Calculations on KCuCdTe₂ (space group I4̄m2, tetragonal) with r2SCAN+rVV10 yield a density ρ of 5.44 g/cm³ and a cohesive energy Ec of 2.87 eV per atom. Calculations on a freestanding sheet of ScBiSb₂Te₆ (space group Pm, monoclinic) (2-layer) with PBE+D3(BJ) (remark: doubtful) yield a harmonic average of the effective mass of holes over crystal directions of 0.464 m₀. With DFT-r2SCAN, we obtain for CaZnFe₂O₆ (space group R3, rhombohedral) a largest atomic magnetic moment of 3.53 Bohr magnetons, a saturation magnetization of 0.00 T and an E(lowest non-FM order) − E(FM) of -49.7 meV per magnetic atom. Calculations on Be₃Al₂Si₅C₈ (space group P3m1, trigonal) (NM calculation) with DFT-r2SCAN yield an average volume per atom of 9.6 Å3/atom.